First-principles data

## Sn(NH3)ICl [P1]
r²SCAN+rVV10 results
total magnetic moment: 0.00 μB/formula unit

## Mo3Rh2Co [P-6m2]
HSE06 results
remark: doubtful: the run may have ended in a false, metastable or unconverged electronic or spin state; another spin order may be lower
total magnetic moment: 2.61 μB/formula unit

## Hf5NiSb3 [P63/mcm]
r2SCAN results
total magnetic moment: 0.00 μB/formula unit

## Li8Cu3Co2O10 [Cm]
r2SCAN results
remark: another spin order may be lower
total magnetic moment: 1.01 μB/formula unit